First-principles data

PdNbTa [P4/nmm, no. 129] by HISS -> volume 16.8 Å³/atom
B2PAs [Pmc21, no. 26] by GFN1-xTB (tight binding) -> volume 12.5 Å³/atom
Sn2TeSe2S4 [C2, no. 5] by rVV10 -> volume 25.5 Å³/atom
InSc2Tl3Te6 [C2/m, no. 12] by r²SCAN+rVV10 -> volume 31.6 Å³/atom